We ran r2SCAN+rVV10 on Pb(001) on HfO2(111) (baddeleyite structure) and found that its spacing is 2.67 Å.